First-principles data

Formula	Functional	Remark	Vibrational thermal conductivity at 300 K [W/(m K)]
amorphous Fe61B24Zr15	r²SCAN	a learned potential made the glass; this method failed its lab check	0.73